DFT results

We ran r²SCAN+rVV10 shifted to the HSE06 gap on C22H28Cd3N2O14P2 (P-1) and found that its onset of direct absorption at 1 per μm is 4.79 eV, its calculated onset above band gap is 0.00 eV, its onset of direct absorption at 10 per μm is 4.83 eV, its direct absorption at 589 nm is 0.00 per μm and its efficiency of an ideal solar cell 0.5 μm thick by direct absorption is 0.0 %. When FeGa2F9 (P-3m1) is calculated with r²SCAN+U shifted to the HSE06 gap, the onset of direct absorption at 1 per μm is 5.70 eV, the calculated onset above band gap is 0.34 eV, the onset of direct absorption at 10 per μm is 6.00 eV, the direct absorption at 589 nm is 0.00 per μm and the efficiency of an ideal solar cell 0.5 μm thick by direct absorption is 0.0 %. We ran r²SCAN+U shifted to the HSE06 gap on BaCoTaO5 (C2/c) and found that its onset of direct absorption at 1 per μm is 2.81 eV, its calculated onset above band gap is 0.09 eV, its onset of direct absorption at 10 per μm is 3.38 eV, its direct absorption at 589 nm is 0.00 per μm and its efficiency of an ideal solar cell 0.5 μm thick by direct absorption is 6.2 %. When CaHfO3 (P4/mbm) is calculated with r²SCAN shifted to the HSE06 gap, the onset of direct absorption at 1 per μm is 5.80 eV, the calculated onset above band gap is 0.52 eV, the onset of direct absorption at 10 per μm is 6.24 eV, the direct absorption at 589 nm is 0.00 per μm and the efficiency of an ideal solar cell 0.5 μm thick by direct absorption is 0.0 %.